Simulation summary

NiSbSe [Pmn21] by r2SCAN => site-projected magnetic moment of Ni 0.23 μ_B, site-projected magnetic moment of Se 0.03 μ_B
Tl3ReClF6 [P4/mbm] by r2SCAN => site-projected magnetic moment of Re 1.48 μ_B
KYbFeO3 [Cmcm] by r²SCAN+U => site-projected magnetic moment of Yb -0.87 μ_B, site-projected magnetic moment of Fe 3.12 μ_B
FePd5Cu6 [Immm] by r2SCAN => site-projected magnetic moment of Fe 3.46 μ_B
NaPuAsO [P4/nmm] by r2SCAN => site-projected magnetic moment of Pu 3.94 μ_B, site-projected magnetic moment of As -0.27 μ_B, site-projected magnetic moment of O -0.06 μ_B
Ca2YIn [P4mm] by r2SCAN => site-projected magnetic moment of Y 0.09 μ_B
Mo3Ni3C [Fd-3m] by r2SCAN => site-projected magnetic moment of Mo 0.04 μ_B
Ni2Rh4IrPt2 [C2/m] by r2SCAN => site-projected magnetic moment of Ni 0.96 μ_B, site-projected magnetic moment of Ir 0.31 μ_B, site-projected magnetic moment of Pt 0.20 μ_B
TlReCl6 [C2/c] by r²SCAN+rVV10 => site-projected magnetic moment of Tl -0.03 μ_B, site-projected magnetic moment of Re 1.28 μ_B
Mg30NiMnO32 [P4/mmm] by r²SCAN+U => site-projected magnetic moment of Ni -1.66 μ_B, site-projected magnetic moment of Mn 4.17 μ_B
RbNaHgF6 [P312] by r2SCAN => site-projected magnetic moment of Hg 0.58 μ_B, site-projected magnetic moment of F 0.23 μ_B